Simulation summary

C8H5Br3FNO in P-1 by r2SCAN+rVV10 shifted to the HSE06 gap => absorption threshold for vertical transitions at α = 1 μm⁻¹ 3.71 eV, theoretical absorption onset energy minus bandgap 0.05 eV, absorption threshold for vertical transitions at α = 10 μm⁻¹ 4.25 eV, coefficient of direct absorption for 589 nm light 0.00 per μm, maximum theoretical PV efficiency for a 0.5-micrometer-thick absorber (direct absorption only) 0.5 %
CeHoH2I4 in P-6m2 by r2SCAN+rVV10 shifted to the HSE06 gap (remark: 4f levels left out) => absorption threshold for vertical transitions at α = 1 μm⁻¹ 3.38 eV, theoretical absorption onset energy minus bandgap 0.05 eV, absorption threshold for vertical transitions at α = 10 μm⁻¹ 6.00 eV, coefficient of direct absorption for 589 nm light 0.00 per μm, maximum theoretical PV efficiency for a 0.5-micrometer-thick absorber (direct absorption only) 1.5 %
Cs4AuH2Cl in P2/m by r2SCAN+rVV10 shifted to the HSE06 gap => absorption threshold for vertical transitions at α = 1 μm⁻¹ 2.95 eV, theoretical absorption onset energy minus bandgap 0.06 eV, absorption threshold for vertical transitions at α = 10 μm⁻¹ 3.59 eV, coefficient of direct absorption for 589 nm light 0.00 per μm, maximum theoretical PV efficiency for a 0.5-micrometer-thick absorber (direct absorption only) 5.1 %
CrTiTaO6 in P-31c by r2SCAN+U shifted to the HSE06 gap => absorption threshold for vertical transitions at α = 1 μm⁻¹ 3.55 eV, theoretical absorption onset energy minus bandgap 0.07 eV, absorption threshold for vertical transitions at α = 10 μm⁻¹ 3.86 eV, coefficient of direct absorption for 589 nm light 0.00 per μm, maximum theoretical PV efficiency for a 0.5-micrometer-thick absorber (direct absorption only) 1.0 %
Ni3OF5 in P1 by r2SCAN+U shifted to the HSE06 gap => absorption threshold for vertical transitions at α = 1 μm⁻¹ 2.98 eV, theoretical absorption onset energy minus bandgap 0.17 eV, absorption threshold for vertical transitions at α = 10 μm⁻¹ 3.55 eV, coefficient of direct absorption for 589 nm light 0.00 per μm, maximum theoretical PV efficiency for a 0.5-micrometer-thick absorber (direct absorption only) 3.8 %
Cs2CoS2 in Ibam by r2SCAN+rVV10 shifted to the HSE06 gap => absorption threshold for vertical transitions at α = 1 μm⁻¹ 3.50 eV, theoretical absorption onset energy minus bandgap 0.06 eV, absorption threshold for vertical transitions at α = 10 μm⁻¹ 3.55 eV, coefficient of direct absorption for 589 nm light 0.00 per μm, maximum theoretical PV efficiency for a 0.5-micrometer-thick absorber (direct absorption only) 1.2 %
Ag2(NH3)(N5)2 in P21/c by r2SCAN shifted to the HSE06 gap => absorption threshold for vertical transitions at α = 1 μm⁻¹ 4.94 eV, theoretical absorption onset energy minus bandgap 0.04 eV, absorption threshold for vertical transitions at α = 10 μm⁻¹ 5.45 eV, coefficient of direct absorption for 589 nm light 0.00 per μm, maximum theoretical PV efficiency for a 0.5-micrometer-thick absorber (direct absorption only) 0.0 %
metascolecite (CaAl2Si3O10·2H2O) by r2SCAN shifted to the HSE06 gap => absorption threshold for vertical transitions at α = 1 μm⁻¹ 7.66 eV, theoretical absorption onset energy minus bandgap 0.88 eV, absorption threshold for vertical transitions at α = 10 μm⁻¹ 8.46 eV, coefficient of direct absorption for 589 nm light 0.00 per μm, maximum theoretical PV efficiency for a 0.5-micrometer-thick absorber (direct absorption only) 0.0 %
RbNa2UCl6 in R3 by r2SCAN+U shifted to the HSE06 gap => absorption threshold for vertical transitions at α = 1 μm⁻¹ 3.29 eV, theoretical absorption onset energy minus bandgap 0.08 eV, absorption threshold for vertical transitions at α = 10 μm⁻¹ 3.62 eV, coefficient of direct absorption for 589 nm light 0.00 per μm, maximum theoretical PV efficiency for a 0.5-micrometer-thick absorber (direct absorption only) 1.6 %
Ba2Zn2ClF7 in P21/m by r2SCAN shifted to the HSE06 gap => absorption threshold for vertical transitions at α = 1 μm⁻¹ 6.81 eV, theoretical absorption onset energy minus bandgap 0.46 eV, absorption threshold for vertical transitions at α = 10 μm⁻¹ 7.80 eV, coefficient of direct absorption for 589 nm light 0.00 per μm, maximum theoretical PV efficiency for a 0.5-micrometer-thick absorber (direct absorption only) 0.0 %
LaPO4 in P6222 by r2SCAN shifted to the HSE06 gap => absorption threshold for vertical transitions at α = 1 μm⁻¹ 7.07 eV, theoretical absorption onset energy minus bandgap 0.03 eV, absorption threshold for vertical transitions at α = 10 μm⁻¹ 7.20 eV, coefficient of direct absorption for 589 nm light 0.00 per μm, maximum theoretical PV efficiency for a 0.5-micrometer-thick absorber (direct absorption only) 0.0 %
Sr4Zr3O10 in Pbca by r2SCAN shifted to the HSE06 gap => absorption threshold for vertical transitions at α = 1 μm⁻¹ 5.56 eV, theoretical absorption onset energy minus bandgap 0.26 eV, absorption threshold for vertical transitions at α = 10 μm⁻¹ 5.92 eV, coefficient of direct absorption for 589 nm light 0.00 per μm, maximum theoretical PV efficiency for a 0.5-micrometer-thick absorber (direct absorption only) 0.0 %
C11H16Cl4 in P21 by r2SCAN+rVV10 shifted to the HSE06 gap => absorption threshold for vertical transitions at α = 1 μm⁻¹ 4.79 eV, theoretical absorption onset energy minus bandgap 0.02 eV, absorption threshold for vertical transitions at α = 10 μm⁻¹ 5.10 eV, coefficient of direct absorption for 589 nm light 0.00 per μm, maximum theoretical PV efficiency for a 0.5-micrometer-thick absorber (direct absorption only) 0.0 %
RbLa2C6O6N6Cl in P63/m by r2SCAN shifted to the HSE06 gap => absorption threshold for vertical transitions at α = 1 μm⁻¹ 6.05 eV, theoretical absorption onset energy minus bandgap 0.11 eV, absorption threshold for vertical transitions at α = 10 μm⁻¹ 6.07 eV, coefficient of direct absorption for 589 nm light 0.00 per μm, maximum theoretical PV efficiency for a 0.5-micrometer-thick absorber (direct absorption only) 0.0 %
C14H12CuN4O4 in P21/c by r2SCAN+rVV10 shifted to the HSE06 gap => absorption threshold for vertical transitions at α = 1 μm⁻¹ 4.25 eV, theoretical absorption onset energy minus bandgap 0.32 eV, absorption threshold for vertical transitions at α = 10 μm⁻¹ 5.35 eV, coefficient of direct absorption for 589 nm light 0.00 per μm, maximum theoretical PV efficiency for a 0.5-micrometer-thick absorber (direct absorption only) 0.0 %
ZnSbF5 in P21/c by r2SCAN shifted to the HSE06 gap => absorption threshold for vertical transitions at α = 1 μm⁻¹ 5.86 eV, theoretical absorption onset energy minus bandgap 0.64 eV, absorption threshold for vertical transitions at α = 10 μm⁻¹ 6.09 eV, coefficient of direct absorption for 589 nm light 0.00 per μm, maximum theoretical PV efficiency for a 0.5-micrometer-thick absorber (direct absorption only) 0.0 %